According to DFT (r2SCAN), Na4Zn2SnGe (Amm2) has an average net Bader charge per Na atom of 0.79 e, an average net Bader charge per Zn atom of -0.24 e, an average net Bader charge per Sn atom of -1.36 e and an average net Bader charge per Ge atom of -1.33 e.
According to DFT (r2SCAN), In4B6O15 (#146) has a density of states effective mass for electrons of 0.55 m_e, a conduction-band effective DOS at 300 K of 1e+19 per cm³, a gap to the next-higher conduction band of 2.04 eV, a mh* of 3.8 m_e, a valence band DOS mass of 5.5 m_e and a 300 K effective density of valence-band states NV of 3.2e+20 per cm³.
According to DFT (r2SCAN), β-MgPd3 (Pm-3m) has an unscreened Drude ħω_p of 6.10 eV, a Q_LSP (−ε′/ε″) at 633 nm of 0.30, a solar absorptance αs (opaque) of 32 %, a visible light transmittance of a 10 nm film of 26 % and a mean ε2 over 800–2500 nm (interband only, no Drude term) of 31.
According to r2SCAN+rVV10, C20H19Br (#7) has an energy separation between the two highest valence bands of 0.00 eV.